{"formula": "Li7Mg4Cu7Sb2", "sg": "P-3m1", "xc": "DFT (r2SCAN)", "cell volume (20 atoms) [Å³]": 325.8, "volume per atom [Å³]": 16.29}
{"formula": "Bi2MgB4O10", "sg": "P21/c", "xc": "hybrid DFT (HSE06)", "cell volume (34 atoms) [Å³]": 325.0}